First-principles data

Calculations on Y5Sb4Se in I4/mmm, No. 139 with r2SCAN+rVV10 yield a field gradient Vzz (Se) of -4.23 ×10²¹ V/m² and a field gradient's asymmetry (Se) of 0.00.
Calculations on HfAg5 in C2/m, No. 12 with r2SCAN yield a field gradient Vzz (Hf) of 11.2 ×10²¹ V/m², a field gradient's asymmetry (Hf) of 0.85, a quadrupole coupling size (Hf) of 916 MHz and a highest NQR line (Hf) of 181 MHz.
Calculations on CaY2Se2S2 in P2/m with r2SCAN+rVV10 yield a field gradient Vzz (S) of -1.65 ×10²¹ V/m², a field gradient's asymmetry (S) of 0.71, a quadrupole coupling size (S) of 2.77 MHz and a highest NQR line (S) of 1.50 MHz.
With r2SCAN, we obtain for ZrNiCuAl in P63mc a field gradient Vzz (Zr) of -5.84 ×10²¹ V/m², a field gradient's asymmetry (Zr) of 0.00, a quadrupole coupling size (Zr) of 24.9 MHz, a highest NQR line (Zr) of 7.46 MHz, a field gradient Vzz (Ni) of 0.72 ×10²¹ V/m² and a field gradient's asymmetry (Ni) of 0.00.
With r2SCAN+rVV10, we obtain for CsCl5 in C2/m, No. 12 a field gradient Vzz (Cs) of 2.31 ×10²¹ V/m², a field gradient's asymmetry (Cs) of 0.61, a quadrupole coupling size (Cs) of 0.192 MHz and a highest NQR line (Cs) of 0.040 MHz.
With r2SCAN+rVV10, we obtain for RbBaTaSe4 in P21/m a field gradient Vzz (Rb) of 0.94 ×10²¹ V/m², a field gradient's asymmetry (Rb) of 0.38, a quadrupole coupling size (Rb) of 3.04 MHz, a highest NQR line (Rb) of 1.56 MHz, a field gradient Vzz (Ba) of -5.59 ×10²¹ V/m² and a field gradient's asymmetry (Ba) of 0.92.
Calculations on Y2CuGa in P4/mmm, No. 123 with r2SCAN yield a field gradient Vzz (Y) of 0.86 ×10²¹ V/m², a field gradient's asymmetry (Y) of 0.08, a field gradient Vzz (Cu) of -0.38 ×10²¹ V/m², a field gradient's asymmetry (Cu) of 0.00, a quadrupole coupling size (Cu) of 2.05 MHz and a highest NQR line (Cu) of 1.02 MHz.
With r2SCAN+rVV10, we obtain for C24H12Cl4N4O2S8 in P-1, No. 2 a field gradient Vzz (O) of -14.3 ×10²¹ V/m², a field gradient's asymmetry (O) of 0.52, a quadrupole coupling size (O) of 8.84 MHz and a highest NQR line (O) of 2.53 MHz.